Computed values

AuIn$_2$Se (space group Cmc2$_1$, no. 36); r2SCAN+rVV10; V/N 25.7 Å^3/atom
MnZn$_2$Ga (space group P4/mmm, no. 123); r2SCAN+DMFT at 600 K with a fixed double counting, paramagnetic; charge gap of the paramagnetic DMFT solution 0.0 eV; maximum root-mean-square z component of the instantaneous local moment in DMFT 2.88 μ_B; long-time local moment from DMFT 2.47 μ_B
Ti$_2$AuAl (space group P4/mmm, no. 123); DFT-r2SCAN; Néel temperature T$_N$ 150 K; width of the magnon spectrum 438 meV
ZnInPS (space group R3m, no. 160), point defect Mg$_\text{In}$, optimal growth conditions for forming the defect; r2SCAN with HSE06 band edges; defect formation energy at mid-gap 0.85 eV